Computed values

We ran r2SCAN on Co₂Fe₇ (space group P3̄m1, #164) and found that its magnetic moment is 2.45 μ_B/atom.
When Ce₂TlCs₃Te₆ (space group C2/m, #12) is calculated with r2SCAN+rVV10, the mean atomic volume is 41.7 Å³/atom.
When a random substitutional alloy of Zr₀.₆₂₅Sn₀.₃₇₅O₂ (space group Pbcn, #60) is calculated with r2SCAN, the mean atomic volume is 12.2 Å³/atom.
We ran r2SCAN+U on V₅CuO₁₂ (space group C2, #5) and found that its mean atomic volume is 13.2 Å³/atom.
When RhNiHfSc (space group F4̄3m, #216) is calculated with r2SCAN, the scandium 3d density of states at the Fermi energy per eV per scandium atom is 0.54, the hafnium 5d density of states at the Fermi energy per eV per hafnium atom is 0.83, the nickel 3d density of states at the Fermi energy per eV per nickel atom is 0.63 and the rhodium 4d density of states at the Fermi energy per eV per rhodium atom is 0.42.
When indium antimonide-I is calculated with r2SCAN with spin–orbit coupling (remark: The undoped crystal's own electrons and holes change the coefficient by 10 μV/K or more up to 10¹⁹ per cm³ at 300 K, up to 10¹⁹ at 600 K and up to 10¹⁹ at 900 K, and the second set's often at heavier doping and lower temperature too. Those values, of which some even have their sign reversed, hang on the gap, and on giving electrons and holes the same relaxation time. r2SCAN can close a real gap. HSE06 gives these bands a gap of 0.12 eV), the intrinsic Seebeck coefficient at 300 K is -66 uV/K, the intrinsic Seebeck coefficient at 600 K is -64 uV/K and the intrinsic Seebeck coefficient at 900 K is -80 uV/K.
We ran HSE06 on O on Sb's site in wurtzite AlSb (space group P63mc) (remark: further charges may be stable) and found that its E(+/-) - E_VBM is 0.71 eV and its E_CBM - E(+/-) is 0.93 eV.
When Li4CaF6 (space group P4/mmm) is calculated with r2SCAN, the mean atomic volume is 9.7 Å³/atom.
We ran r2SCAN with HSE06 band edges on an oxygen-on-fluorine substitution in Au₂ZnF₈ (space group P2₁/c, #14) (4e site (0.07, 0.1, 0.19)) and found that its zero-phonon line energy E_ZPL for capture of a hole by the defect with charge -1 is 3.16 eV, its Franck-Condon shift dFC for capture of a hole by a center of charge -1 is 0.61 eV, its mean phonon energy ħω for hole capture at q = -1 is 48 meV, its Huang–Rhys factor S (lower bound, hole capture, q = -1) is 12.7, its classical activation barrier to radiationless hole capture at a centre of charge -1 is 2.67 eV and its emission peak energy for radiative hole capture in charge state -1 is 2.55 eV.
We ran r2SCAN on In₂AuPdLa (space group P4/nmm, #129) and found that its average net Bader charge per La atom is 1.64 e, its average net Bader charge per Pd atom is -0.87 e, its average net Bader charge per Au atom is -1.34 e and its average net Bader charge per In atom is 0.28 e.
When 6R-TaS2 (space group R3m) is calculated with r2SCAN+rVV10, the dω_max/dP is 1.7 cm-1/GPa, the Grüneisen constant of the highest-frequency vibration is 0.17, the minimum Grüneisen coefficient of vibrational modes with wavenumbers of at least 50 cm-1 is 0.17 and the bulk modulus of elasticity is 38 GPa.
We ran r2SCAN+U on CsBa2PuO5 (space group Immm) and found that its energy above the convex hull is 0.0 meV/atom and its volumetric mass density is 6.75 g/cm3.
We ran r2SCAN+U+rVV10 on PdCu₂KBr₈ (space group P1̄, #2) and found that its magnetic moment is 0.00 μ_B/atom.
When K2MgU2Se6 (space group C2/m) is calculated with r2SCAN+rVV10, the magnitude of the Mg quadrupole coupling constant is 1.58 MHz and the highest ν_NQR(Mg) is 0.470 MHz.
When O vacancy in BaY2Si2O7F2 (space group P-1) (site 2i at 0.29 0.55 0.64) is calculated with r2SCAN with HSE06 band edges (remark: further charges may be stable), the zero-phonon line energy E_ZPL for capture of an electron by the defect with charge +1 is 3.73 eV, the Franck–Condon shift for electron capture at charge +1 is 1.49 eV, the mean phonon energy ħω for electron capture at q = +1 is 65 meV, the lower bound on the Huang–Rhys factor S for electron capture in charge state +1 is 22.9, the classical barrier height Eb for radiationless electron capture at defect charge +1 is 0.85 eV and the vertical emission energy for radiative electron capture by the +1 state is 2.24 eV.
We ran r2SCAN+rVV10 shifted to the HSE06 gap on YbHAt (space group P4/nmm, #129) and found that its RI (long-wavelength limit) is 2.33, its high-frequency relative permittivity is 5.43, its refractive index at 589 nm is 2.51, its Δn (long-wavelength limit) is 0.052, its 589 nm birefringence is 0.080 and its direct absorption onset at α = 1 μm⁻¹ is 2.41 eV.